DFT results

DFT (r2SCAN) run on TbZrSe₂ (No. 166) (remark: 4f moments left out) finished: magnetic moment = 0.00 μB/formula unit
DFT (r2SCAN) run on MgZr₃Tc₂ (No. 123) finished: total magnetic moment per formula unit = 0.00 μB
DFT-PBEsol run on Sr₂MnCoO₆ (No. 123) (remark: other calculations of this phase find no net moment) finished: total magnetic moment per formula unit = 5.21 μB
r2SCAN+U+rVV10 run on Rb₂AgCuCl₆ (No. 139) finished: net magnetic moment = 0.00 μB/formula unit
r2SCAN+U run on CaLaCr₂O₆ (No. 31) finished: total spin moment = 0.00 μB/formula unit
r2SCAN+rVV10 run on RaAc₃Bi₄ (No. 221) finished: total spin moment per formula unit = 0.00 μB
DFT (r2SCAN) run on ScNi₂Si (No. 194) finished: total magnetic moment = 0.00 μB/formula unit
r2SCAN+rVV10 run on K₂ZrSnTe₅ (No. 2) finished: magnetic moment = 0.00 μB per formula unit
r2SCAN+rVV10 run on Au₂AsS₂ (No. 2) finished: net moment = 0.00 μB/formula unit
DFT (LDA) run on hexagonal iron germanide (remark: other calculations of this phase find no net moment) finished: total spin moment per formula unit = 1.14 μB
r2SCAN+rVV10 run on SnC2O4 (C2/c) finished: magnetic moment per formula unit = 0.00 μB
r2SCAN+rVV10 run on SrRhBi₂ (No. 71) finished: total spin moment = 0.00 μB per formula unit